DFT results

With r2SCAN, we obtain for Ti2ZnC (P63/mmc) a volume of the unit cell of 109.5 Å³, a number of formula units Z of 2 and a volume per atom of 13.69 Å³.
Calculations on MoBa2O4 (I4/mmm) with r2SCAN yield a unit cell volume (14 atoms) of 217.0 Å³ and a volume per atom of 15.50 Å³.
With PBEsol, we obtain for ZnRh2Y2 (C2/c) a volume of the conventional unit cell (20 atoms) of 386.8 Å³.
With PBE, we obtain for CrNa2O2 (Immm) a unit-cell volume (Z = 2) of 138.8 Å³.
Calculations on alpha-calcium tetraborate with vdW-DF3-opt2 yield a cell volume V of 942.7 Å³, a number of formula units Z of 8 and a volume per atom of 9.820 Å³.
With PET-OMat-S (machine-learned potential), we obtain for HfCdN2 (R-3m) a cell volume V (hexagonal axes, 12 atoms) of 154.5 Å³.
With PBEsol, we obtain for CuCdAs (I41md) a unit cell volume (Z = 4) of 221.2 Å³.
With PET-OMat-S (machine-learned potential), we obtain for chalcopyrite zinc silicon diarsenide a volume of the conventional unit cell of 356.0 Å³, a number of formula units Z of 4 and a volume per atom of 22.25 Å³.
With r2SCAN+rVV10, we obtain for PbRbIBr2 (P4/mbm) a conventional cell volume of 403.0 Å³ and a number of atoms in the cell of 10.
Calculations on NiAgGa4 (P4/mmm) with BEEF-vdW yield a unit cell volume of 109.4 Å³ and a number of formula units Z of 1.
With PBEsol, we obtain for germanium(IV) oxide (P21/c) a unit-cell volume (72 atoms) of 1265 Å³.
Calculations on In2O3 (C2/m) with PET-OMAD-S (machine-learned potential) yield a conventional cell volume of 368.7 Å³, a number of formula units Z of 6 and a volume per atom of 12.29 Å³.
Calculations on AlGaInN3 (P3m1) with PBE yield a cell volume (Z = 2) of 152.8 Å³.
With r2SCAN, we obtain for Be2LiKF6 (C2/c) a unit cell volume (40 atoms) of 442.4 Å³ and a volume per atom of 11.06 Å³.
With PBEsol, we obtain for CuLi7 (C2/m) a cell volume V (16 atoms) of 281.3 Å³.
With PBEsol, we obtain for TiOF (P41212) a conventional cell volume (12 atoms) of 135.7 Å³ and a volume per atom of 11.31 Å³.